compound  symmetry  functional  result
W2ZnMo3V6  #71  HSE03  unit cell volume 338.9 Å³; number of atoms in the cell 24
CuPdCrAs  #141  DFT-PBE  unit cell volume (32 atoms) 466.9 Å³; volume per atom 14.59 Å³
Nb8Cu2O21  #12  DFT-HSE06  unit cell volume (62 atoms) 675.8 Å³
Zn4SbPN6  #8  DFT-HSE06  unit cell volume 281.7 Å³; number of formula units Z 2
ZnPb4S3Se2  #160  DFT-r2SCAN  unit cell volume (hexagonal axes, Z = 3) 779.9 Å³
Ge2S3  #148  r²SCAN+rVV10  unit cell volume (hexagonal axes) 632.2 Å³; number of formula units Z 6
TaTi3O8  #71  DFT-PBEsol  unit cell volume (Z = 2) 258.5 Å³
PdMn2Cr  #225  DFT-r2SCAN  unit cell volume 249.1 Å³; number of formula units Z 4; volume per atom 15.57 Å³